In<sub>2</sub>Te<sub>5</sub>(I) | r2SCAN+rVV10 | density of states effective mass of holes: 1.7 m_e | effective density of states in the valence band at 300 K: 5.3e+19 cm⁻³ | splitting of the top two valence bands: 0.00 eV
PbSnBr<sub>4</sub> in C2/m | r2SCAN+rVV10 | density of states effective mass of holes: 2.0 m_e | effective density of states in the valence band at 300 K: 7.3e+19 cm⁻³ | splitting of the top two valence bands: 0.53 eV
C<sub>11</sub>H<sub>10</sub>Cu<sub>2</sub>I<sub>2</sub>N<sub>2</sub>S in P-1 | r2SCAN+rVV10 | density of states effective mass of holes: 10 m_e | effective density of states in the valence band at 300 K: 8.5e+20 cm⁻³ | splitting of the top two valence bands: 0.00 eV
C<sub>16</sub>H<sub>12</sub>Ag<sub>2</sub>N<sub>8</sub> in P-1 | r2SCAN+rVV10 | density of states effective mass of holes: 2.5 m_e | effective density of states in the valence band at 300 K: 9.8e+19 cm⁻³ | splitting of the top two valence bands: 0.26 eV
Sb<sub>2</sub>O<sub>2</sub>(SO<sub>4</sub>) in P2<sub>1</sub>2<sub>1</sub>2 | r2SCAN+rVV10 | density of states effective mass of holes: 5.4 m_e | effective density of states in the valence band at 300 K: 3.2e+20 cm⁻³ | splitting of the top two valence bands: 0.00 eV
NaMnBr<sub>3</sub> in Ama2 | r2SCAN+U+rVV10 | density of states effective mass of holes: 5.6 m_e | effective density of states in the valence band at 300 K: 3.3e+20 cm⁻³ | splitting between the top valence band and the next same-spin band: 0.01 eV